First-principles data

Ca$_2$YMg$_9$ [R$\bar{3}$m] by DFT-r2SCAN -> ρλ along the worst axis 17.5 ×10⁻¹⁶ Ω m²
TaNb$_6$W [Amm2] by DFT-r2SCAN -> ρλ along the worst axis 6.44 ×10⁻¹⁶ Ω m²
Ca2NiZn3Ge4 [P-4m2] by DFT-r2SCAN -> ρλ along the worst axis 22.4 ×10⁻¹⁶ Ω m²
Ca$_2$CoGa$_6$ [P$\bar{3}$m1] by DFT-r2SCAN -> ρλ along the worst axis 21.2 ×10⁻¹⁶ Ω m²